Computed values

With VASP (PBEsol with hybrid band edges), we obtain for a GaAs–GaP alloy (15% GaP) with magnesium and tellurium doping levels of 10^18.85 and 10^18.8 cm⁻³, respectively, grown at 1000 °C (anion share 0.5, hydrogen pressure 10^−1 bar) and post-annealed at 475 °C a log₁₀(p/cm⁻³) of 17.86, a log₁₀ solid solubility (cm⁻³) of 19.19 and a thermodynamic supersaturation of -0.158 eV.
With VASP (PBEsol), we obtain for CdTe, doped with 10^17 cm⁻³ Na, grown at 700 °C with anion share 0.1 a log₁₀(p/cm⁻³) of 14.61, a decimal logarithm of the compensation charge density in cm⁻³ of 17 and a thermodynamic supersaturation of -0.642 eV.
With VASP (PBEsol with hybrid band edges), we obtain for a crystal of GaSe grown at anion share 1 and a temperature of 900 °C, with cadmium doping of 10^18.5 per cm³ a log₁₀(p/cm⁻³) of 16.81, an acceptor depth of 0.177 eV and a thermodynamic supersaturation of 0.224 eV.
With VASP (PBEsol), we obtain for CuGaS2, doped with 10^18.5 cm⁻³ N, grown at 950 °C with anion share 1 and copper share 1 and 10^−1.5 bar of hydrogen, annealed at 375 °C (remark: hydrogen from H2 or its compound with the anion, whichever gives it the lower chemical potential) a log₁₀(p/cm⁻³) of 20.87 and a decimal logarithm of the compensation charge density in cm⁻³ of 18.5.
Calculations on GaSe–30% GaS solid solution with 10^16.55 cm⁻³ Be doping, grown at 900 °C (anion share 1) with our DFT code (r2SCAN) yield a log₁₀(p/cm⁻³) of 15.43, a decimal logarithm of the compensation charge density in cm⁻³ of 14.31, a log₁₀ solid solubility (cm⁻³) of 18.04 and a thermodynamic supersaturation of -0.410 eV.
Calculations on SnSe grown in a hydrogen ambient (10^−2.5 bar, 325 °C, anion share 1) with Na at a doping level of 10^18.15 cm⁻³ and given a post-growth anneal at 275 °C with VASP (PBEsol) yield a log₁₀(p/cm⁻³) of 19.61 and a thermodynamic supersaturation of -0.414 eV.
Calculations on Ge_(1−x)Si_x (x = 35%) doped with 10^19.5 cm⁻³ Al and grown at 900 °C with VASP (PBEsol) yield a log₁₀(p/cm⁻³) of 19.51 and a thermodynamic supersaturation of -0.416 eV.
With VASP (PBEsol), we obtain for a crystal of SnS grown at anion share 0.3 and a temperature of 625 °C, with sodium doping of 10^19.6 per cm³ a log₁₀(p/cm⁻³) of 19.61, an acceptor depth of 0.00140 eV, a decimal logarithm of the compensation charge density in cm⁻³ of 16.04 and a thermodynamic supersaturation of -0.313 eV.
With VASP (PBEsol with hybrid band edges), we obtain for synthetic diamond (C) grown at 850 °C and containing boron impurities at 10^17.3 per cm³ a log₁₀(p/cm⁻³) of 15.14, a log₁₀ solid solubility (cm⁻³) of 17.17 and a thermodynamic supersaturation of 0.0553 eV.
Calculations on AlAs with 40% AlSb, doped with 10^18.93 cm⁻³ Zn, grown at 750 °C with anion share 0.5 with VASP (PBEsol with hybrid band edges) yield a log₁₀(p/cm⁻³) of 18.51, an acceptor depth of 0.0701 eV and a thermodynamic supersaturation of -0.0360 eV.
Calculations on a crystal of BAs grown at anion share 1 and a temperature of 900 °C, with beryllium doping of 10^17 per cm³ with HSE (25% exact exchange, 33% in cubic BN) defect energies in mass action yield a log₁₀(p/cm⁻³) of 16.95 and a thermodynamic supersaturation of -0.826 eV.
Calculations on cubic BN doped with beryllium to a concentration of 10^19.2 cm⁻³ and annealed at 575 °C after growth at 825 °C, anion share 1 and a hydrogen pressure of 10^−3.5 bar with VASP (PBEsol) (remark: hydrogen from H2 or its compound with the anion, whichever gives it the lower chemical potential) yield a log₁₀(p/cm⁻³) of 18.57, an acceptor depth of 0.174 eV and a thermodynamic supersaturation of 0.640 eV.